First-principles data

crystal & space group & functional & DOS at E$_{F}$ [per eV per atom] \\
\hline
Sr2Ca6Pd & Fm-3m & r2SCAN meta-GGA & 0.57 \\
NiAuZn$_{3}$ & P2$_{1}$/m, monoclinic & r2SCAN meta-GGA & 0.28 \\